* trigonal palladium thiophosphate (Pd3P2S8) in P-3m1: r2SCAN+D4 unit cell volume (Z = 1) 300.6 Å³
* BaReF6 in R-3m: SevenNet-0 (machine-learned potential) unit cell volume (hexagonal axes, Z = 3) 371.8 Å³
* K2SrH2Br2 in P4/mmm: PBE+D3(BJ) unit cell volume (7 atoms) 219.7 Å³
* monoclinic Na1 Ni1 O4 Ru1 in P2/c: r2SCAN+U unit cell volume (Z = 2) 169.5 Å³